r2SCAN meta-GGA predicts that La₂NiPd₃Al₂ (P3m1) has a NN Ni–Al separation of 2.55 Å, a NN Pd–Al separation of 2.59 Å, a NN La–Ni separation of 2.90 Å and a NN La–Pd separation of 2.97 Å.

r2SCAN meta-GGA predicts that Cs₂KMoF₆ (Fm3̄m) has an E_f of -2.95 eV/atom.

r2SCAN meta-GGA gives RbBS₃ (P2₁/c) a CBM effective mass of 2.60 m_e.

r²SCAN+U gives NaCrF₆ (Pnma) an energy separation between the spin-up and spin-down valence band maxima of 1.11 eV and an energy of the other spin channel's band edge above the conduction band minimum of 0.90 eV.

r2SCAN meta-GGA gives a neutral gallium-on-iridium antisite defect in IrZnGa₄ (I4/mcm) (24-atom cell) a density of states within about 0.4 eV of the Fermi energy of 0.356 states/eV per atom.

DD-RSH-CAM predicts that PdPtGe2S4Se2 (Cm) has a calculated band gap of 2.31 eV.

GGA-PBEsol predicts that In2BAl5N8 (Cm) (remark: doubtful) has a harmonic mean of the directional hole effective masses of 1.096 m_e.

r²SCAN+rVV10 gives Pm-3m TmAu(110) on I41/a SrMoO4(101) (remark: this method failed a lab check: work of separation) an ideal work of separation of 1.24 J/m2.